Q: What does r2SCAN give for yttrium molybdenum nitride (Y₂MoN₃) in Pmc2₁, #26?
A: The magnetic moment is 0.00 μ_B/atom.

Q: What does r²SCAN+rVV10 give for the (112̄0) facet of rubidium lithium ruthenium fluoride (RbLiRuF₆) in P312, #149 (t_film = 10.6 Å)?
A: The largest local spin magnetic moment μ_spin is 2.414 μ_B.

Task: estimate the r2SCAN result for Ag3BrF5 in C2/m.
Answer: Bader partial charge averaged over Ag sites 1.14 e, Bader partial charge averaged over Br sites -0.16 e and Bader partial charge averaged over F sites -0.65 e

Q: What does r2SCAN give for KAuO2 in Pmna?
A: The mass per unit volume is 6.85 g/cc, the ΔE vs. competing phases is 99 meV per atom and the E_coh per atom is 3.31 eV atom⁻¹.
In the lab, KAuO2 (Pmmm) shows a density of 7.06 g/cm³ (X-ray powder diffraction).

Q: What does r2SCAN give for ZnIn₉Bi₂ intermetallic in P4/mmm, #123?
A: The total DOS at the Fermi energy calculated with SOC is 0.47 per eV per atom.

Q: What does r2SCAN give for zirconium cobalt boride (ZrCo₂B₂) in P2₁/m, #11?
A: The intensity reflection coefficient at 450 nm is 53 %, the intensity reflection coefficient at 550 nm is 56 %, the intensity reflection coefficient at 633 nm is 57 % and the intensity reflection coefficient at 650 nm is 57 %.

Q: What does HSE06 + spin-orbit coupling give for p-type carriers in 3R-MoSe₂?
A: The maximum S²σ/τ at room temperature is 7.1 ×10¹⁰ W/(m K² s), the maximum S²σ/τ at 600 K is 22 ×10¹⁰ W/(m K² s) and the maximum S²σ/τ at 900 K is 41 ×10¹⁰ W/(m K² s).

Q: What does HSE06 give for ordered SrSe₀.₈Te₀.₂ in Immm, #71 (remark: without LO-TO splitting)?
A: The highest optical phonon frequency at Γ is 176 cm^-1.

Task: estimate the r²SCAN+rVV10 result for rubidium silver sulfide (Rb₃AgS₂) in R3̄c, #167.
Answer: calculated band gap 2.51 eV

Q: What does r2SCAN give for Nb3Co5 in Cmmm?
A: The N(E_F) is 0.52 per eV per atom.

Task: estimate the r2SCAN result for Chevrel MgMo₆S₈.
Answer: unscreened Drude ħω_p 1.75 eV, minimum Drude plasma frequency over polarization directions 1.66 eV, lowest plasmon frequency 21.88 eV, solar absorptance of an opaque sample 61 %, luminous transmittance T_lum for a 10 nm thin film 27 % and energy width ΔE of the hyperbolic window 0.00 eV

Q: What does r2SCAN give for Ba2CN2Br2 in C2/m (remark: without LO-TO splitting)?
A: The highest optical phonon frequency at Γ is 2002 cm^-1.